With r2SCAN+U, we obtain for Sr3CaFe4O12 (Amm2) a logarithmic volume derivative of the magnetic moment of 0.25.
With DFT-r2SCAN, we obtain for Zr$_{2}$ZnP (Amm2) an absorption cross section per unit volume of a small sphere in water from 400 to 700 nm of 14 μm²/μm³ and an absorption cross section per unit volume of a small sphere in water from 700 to 1350 nm of 5.9 μm²/μm³.
Calculations on BrCl (Cmcm) with r2SCAN+rVV10 yield a shortest Br–Cl bond length of 2.40 Å.
Calculations on amorphous B2O3 on SiGe with r2SCAN with hybrid band edges (remark: a learned potential made the glass; this method failed its lab check) yield a CBO (barrier for electrons) of 4.162 eV and a VBO (barrier for holes) of 5.341 eV.